Computed values

tetragonal Ag<sub>2</sub>ClI (P4mm); MACE-MPA-0+D3(BJ) (machine-learned potential); unit cell volume (4 atoms) 99.65 Å³
tetragonal Sr<sub>2</sub>B (I4/mmm); r2SCAN meta-GGA; unit cell volume (36 atoms) 1356 Å³
tetragonal TaTe<sub>4</sub> (P4/mcc); PET-OMAD-S (machine-learned potential); unit cell volume 288.3 Å³; number of atoms in the cell 10; volume per atom 28.83 Å³
orthorhombic IrScSi<sub>2</sub> (Pnma); r2SCAN meta-GGA; unit cell volume (Z = 4) 243.5 Å³
trigonal Mo<sub>3</sub>WS<sub>7</sub>Se (P3m1); rVV10; unit cell volume 226.5 Å³; number of formula units Z 1; volume per atom 18.88 Å³
orthorhombic TiRbCl<sub>4</sub> (Cmcm); r2SCAN+U+rVV10; unit cell volume (24 atoms) 661.7 Å³
wurtzite MgTe; r2SCAN+rVV10; unit cell volume (4 atoms) 133.7 Å³
rock-salt CaTe (Fm-3m); PW91; unit cell volume (8 atoms) 260.7 Å³